Computed values

crystal; symmetry; case; functional; ω at 50% κph accumulation (100 nm grains) [cm^-1]; ω at 90% κph accumulation (100 nm grains) [cm^-1]
Lu2Mn2O7; Fd-3m, #227; at 300 K; r²SCAN+U; 84; 363